Calculated properties

According to PBEsol+DMFT, VRu2Si (vanadium ruthenium silicide) (P4_2/mmc, No. 131) has an electronic heat capacity coefficient γ of 11.984 mJ/(mol K²).

According to r²SCAN, TiSiO4 (P2/c) has a lowest optical phonon at the zone centre (negative if imaginary) of 191.6 cm⁻¹, a mean linear thermal expansion coefficient at 300 K of 4.775 10⁻⁶/K, a mean Grüneisen parameter at 300 K of 1.296, a heat capacity at constant pressure at 300 K of 97.92 J/(mol K) and an entropy at 298.15 K of 68.76 J/(mol K).

At the r2SCAN+rVV10 level, Cs3TlPu2Cl9 (cesium thallium plutonium chloride) (C2/m, No. 12) shows an energy above hull of 73 meV/atom, a cohesive energy of 3.83 eV/atom, a states at Fermi level of 0.46 per eV per atom, an unenhanced Sommerfeld coefficient of 16.2 mJ/(mol K²), a density of 4.34 g/cm³ and a formation energy with spin-orbit coupling of -2.195 eV/atom.

According to PBEsol+DMFT, HfTi3C2N2 (R-3m) has an electronic heat capacity coefficient γ of 6.664 mJ/(mol K²).

At the PBEsol+DMFT level, Ba2CuO3 (Immm) (+2.4% uniaxial strain along [010]) shows an electronic heat capacity coefficient γ of 1.944 mJ/(mol K²).

According to PBEsol+DMFT at 600 K with a fixed double counting, V2Ni3Si (vanadium nickel silicide) (P6_3/mmc, No. 194) (double counting: fixed, bands: pbesol, kelvin: 600) has a magnetic ions' share of the states at the poorer edge of the gap by DMFT, taken as 0 if there is no gap or a wide band sets it of 0.00 % and an electronic heat capacity coefficient by DMFT of 52.2 mJ/(mol K²).

At the r²SCAN level, Cm6ZrO12 (R-3, No. 148) shows an energy above hull of 0.0 meV/atom, a cohesive energy of 6.72 eV/atom, a states at Fermi level of 0.35 per eV per atom, an unenhanced Sommerfeld coefficient of 0.99 ×10⁻⁴ k_B/K per atom, a density of 10.49 g/cm³ and a net moment of 40 μB per formula unit.

According to PBEsol+DMFT, Ti2ZrMoSe8 (titanium zirconium molybdenum selenide) (P2/m, No. 10) has an electronic heat capacity coefficient γ of 21.56 mJ/(mol K²).

According to r²SCAN, the Dy-Ir-Ga compound Dy3Ir3Ga8 (Immm, No. 71) (remark: 4f levels left out) has an energy above hull of 57 meV/atom, a states at Fermi level of 0.43 per eV per atom, an unenhanced Sommerfeld coefficient of 14.3 mJ/(mol K²), a density of 10.79 g/cm³ and a formation energy with spin-orbit coupling of -0.749 eV/atom.

At the PBEsol+DMFT level, the Pd-Ni-Zn compound PdNi2Zn (P4/mmm, No. 123) shows an electronic heat capacity coefficient γ of 44.20 mJ/(mol K²).

At the r²SCAN level, GeSi5 (Cmc21) shows a lowest optical phonon at the zone centre (negative if imaginary) of 55.28 cm⁻¹, a mean linear thermal expansion coefficient at 300 K of 2.453 10⁻⁶/K, a mean Grüneisen parameter at 300 K of 0.387, a heat capacity at constant pressure at 300 K of 122.70 J/(mol K) and an entropy at 298.15 K of 129.96 J/(mol K).

At the r²SCAN level, Ca2Fe2Si2C (C2/m) shows an energy above hull of 65 meV/atom, a cohesive energy of 4.67 eV/atom, a states at Fermi level of 0.55 per eV per atom, an unenhanced Sommerfeld coefficient of 9.03 mJ/(mol K²) and a density of 3.85 g/cm³.

According to r²SCAN, the Ni-Cu-In compound Ni2CuIn (I4/mmm, No. 139) has an energy above hull of 46 meV/atom, a cohesive energy of 3.97 eV/atom, a states at Fermi level of 0.33 per eV per atom, an unenhanced Sommerfeld coefficient of 3.08 mJ/(mol K²) and a density of 9.51 g/cm³.

At the PBEsol+DMFT level, the Mg-Zr-Ru compound MgZrRu4 (F-43m, No. 216) ((001) in-plane biaxial strain of +1%) shows an electronic heat capacity coefficient γ of 21.024 mJ/(mol K²).

At the PET-OMAD-S (machine-learned potential) level, the Y-Cu-Pb compound YCu2Pb (Fm-3m, No. 225) shows a lowest optical phonon at the zone centre (negative if imaginary) of 111.2 cm⁻¹, a mean linear thermal expansion coefficient at 300 K of 20.52 10⁻⁶/K, a mean Grüneisen parameter at 300 K of 2.265, a heat capacity at constant pressure at 300 K of 101.36 J/(mol K) and an entropy at 298.15 K of 176.80 J/(mol K).

According to r²SCAN, the Y-Pt-In compound Y4PtIn (F-43m, No. 216) has an energy above hull of 1 meV/atom, a cohesive energy of 4.85 eV/atom, a states at Fermi level of 0.88 per eV per atom, an unenhanced Sommerfeld coefficient of 12.42 mJ/(mol K²), a density of 6.77 g/cm³ and a formation energy with spin-orbit coupling of -0.759 eV/atom.

According to r²SCAN, EuPdTeO6 (P312, No. 149) has an energy above hull of 0.0 meV/atom, a cohesive energy of 4.41 eV/atom, a states at Fermi level of 0.44 per eV per atom, an unenhanced Sommerfeld coefficient of 9.36 mJ/(mol K²), a density of 6.58 g/cm³ and a formation energy with spin-orbit coupling of -1.564 eV/atom.

According to r2SCAN, harmonic, Rb2LiGaF6 (Fm-3m) (element: Li) has a ratio of the lowest phonon gap's upper edge to its lower (1 if there is no gap) by r2SCAN of 1.05, a zero-point energy by r2SCAN of 43.6 meV per atom, a vibrational entropy at 298 K by r2SCAN of 276 J/(mol K), a mean frequency of Li's vibrations by r2SCAN of 218 cm⁻¹, a mean force constant of Li by r2SCAN of 23 N/m and a root-mean-square displacement of Li along one axis at 0 K by r2SCAN of 0.1176 Å.

At the r2SCAN+rVV10 level, AgMgZn2Se4 (I-42m) shows a vibrational entropy (50 K) of 53.6 J/(mol K), a vibrational entropy (100 K) of 126.4 J/(mol K), a vibrational entropy (200 K) of 236.8 J/(mol K), a vibrational entropy (298 K) of 310.4 J/(mol K), a vibrational entropy (600 K) of 445.6 J/(mol K) and a vibrational entropy (1000 K) of 547.2 J/(mol K).

According to PBEsol+DMFT, the Co-Pt-Pd-Ni compound Co5Pt2PdNi2 (P4/mmm, No. 123) has an electronic heat capacity coefficient γ of 253.8 mJ/(mol K²).

According to r²SCAN, the Ti-Nb compound Ti3Nb2 (I4/mmm, No. 139) has an energy above hull of 78 meV/atom, a cohesive energy of 5.31 eV/atom, a states at Fermi level of 1.21 per eV per atom, an unenhanced Sommerfeld coefficient of 14.25 mJ/(mol K²) and a density of 6.16 g/cm³.

At the r2SCAN, quasi-harmonic to first order, at constant pressure, with the electrons' part, if any level, the Co-Cu-Al compound CoCu3Al4 (P4/mmm, No. 123) shows a heat capacity at constant pressure at 300 K by r2SCAN of 185.6 J/(mol K).

At the r²SCAN level, the Ag-Au-Ga compound AgAu6Ga2 (Amm2, No. 38) shows an energy above hull of 85 meV/atom, a cohesive energy of 3.28 eV/atom, a states at Fermi level of 0.28 per eV per atom, an unenhanced Sommerfeld coefficient of 6.03 mJ/(mol K²), a density of 15.09 g/cm³ and a formation energy with spin-orbit coupling of -0.046 eV/atom.

At the r2SCAN, quasi-harmonic to first order, at constant pressure, with the electrons' part, if any level, YNiGe (yttrium nickel germanide) (Pnma, No. 62) shows a heat capacity at constant pressure at 300 K by r2SCAN of 73.8 J/(mol K).

At the r2SCAN+rVV10 level, Cs3Re3S4I4 (Fm-3m, No. 225) shows a vibrational entropy (50 K) of 137 J/(mol K), a vibrational entropy (100 K) of 272 J/(mol K), a vibrational entropy (200 K) of 458 J/(mol K), a vibrational entropy (298 K) of 582 J/(mol K), a vibrational entropy (600 K) of 818 J/(mol K) and a vibrational entropy (1000 K) of 994 J/(mol K).

At the r2SCAN+U level, Ba2Ni3F10 (barium nickel fluoride) (C2/m, No. 12) shows an isochoric heat capacity (50 K) of 69 J/(mol K), an isochoric heat capacity (100 K) of 170 J/(mol K), an isochoric heat capacity (200 K) of 284 J/(mol K), an isochoric heat capacity (298 K) of 326 J/(mol K), an isochoric heat capacity (600 K) of 362 J/(mol K) and an isochoric heat capacity (1000 K) of 369 J/(mol K).

According to PBEsol+DMFT, the Mg-Ta-Ru-Au compound MgTaRuAu (F-43m, No. 216) has an electronic heat capacity coefficient γ of 8.804 mJ/(mol K²).

At the r2SCAN+U level, SrCaFe(PO4)2 (P-1) shows a vibrational entropy (50 K) of 17 J/(mol K), a vibrational entropy (100 K) of 64 J/(mol K), a vibrational entropy (200 K) of 161 J/(mol K), a vibrational entropy (298 K) of 242 J/(mol K), a vibrational entropy (600 K) of 422 J/(mol K) and a vibrational entropy (1000 K) of 575 J/(mol K).

At the PBEsol+DMFT level, the Lu-Ir-Co compound Lu2IrCo (P4/mmm, No. 123) (at a pressure of 10 GPa) shows an electronic heat capacity coefficient γ of 8.748 mJ/(mol K²).

At the PBEsol+DMFT level, a (110)-oriented surface of Ru-Rh-Pt-Al compound RuRhPt2Al4 (P4mm, No. 99) (4.3 Å thick layer) shows an electronic heat capacity coefficient γ of 17.464 mJ/(mol K²).

According to a learned potential, harmonic, at constant volume, without any electrons' part, on a structure that the potential relaxed and DFT didn't, YScO3 (yttrium scandium oxide) (R-3, No. 148) has a harmonic heat capacity at 298 K by a learned potential of 97.0 J/(mol K).

At the r²SCAN level, Y3HfZr2N6 (yttrium hafnium zirconium nitride) (C2/m, No. 12) shows an energy above hull of 0.0 meV/atom, a cohesive energy of 6.88 eV/atom, a states at Fermi level of 0.23 per eV per atom, an unenhanced Sommerfeld coefficient of 6.6 mJ/(mol K²), a density of 7.54 g/cm³ and a formation energy with spin-orbit coupling of -1.976 eV/atom.